DFT results

Formula, Symmetry, System, Method, ΔE_ads(CO) at the HSE06 level [eV]
Zr3N2, "R-3c, #167", (01-12) slab, the study of adsorption in HSE06 (starting from r2SCAN's structures), -2.087